DFT results

SCAN+rVV10 predicts that ZnIn2S2TeSe (P1) has a theoretical Eg of 1.35 eV.

DFT-r2SCAN gives CdMgSe2 (P4/mmm) (on the lattice of CdMgS2) a theoretical Eg of 0.00 eV.

Experiment gives MgSe (zincblende, F-43m) a band gap of 4.0 eV. DD-RSH-CAM with spin-orbit coupling gives wurtzite MgSe (P6_3mc, No. 186) a theoretical Eg of 4.46 eV.

BEEF-vdW gives Al1 Cu1 Y4 Zn2 (R-3m, No. 166) a theoretical Eg of 0.00 eV.

DFT-HSE06 gives Sc2 Te1 (I4/mmm, No. 139) (-3% biaxial strain in the (001) plane) a theoretical Eg of 0.00 eV.

DFT-HSE06 predicts that Ge1 Li2 Ra1 Se4 (I-42m, No. 121) has a theoretical Eg of 2.45 eV.

r2SCAN+rVV10 predicts that As3 K5 Rb4 (C2/m, No. 12) has a theoretical Eg of 0.00 eV.

Experiment gives ZnMoO4 (P2/c) a band gap of 3.22 eV (wolframite). DD-r2SCANH with spin-orbit coupling gives beta-ZnMoO4 a theoretical Eg of 3.96 eV.

DFT-HSE06 predicts that CeTiO3Cl (C2/m) has a theoretical Eg of 2.59 eV.

DFT-HSE06 predicts that Br1 F1 Pd1 (R-3m, No. 166) has a theoretical Eg of 2.19 eV.

HSEsol predicts that Ni2SiO4 (Fd-3m) has a theoretical Eg of 4.41 eV.

DFT-HSE06 gives Ba1 La1 Nb1 Ni1 O6 (P1, No. 1) a theoretical Eg of 4.68 eV.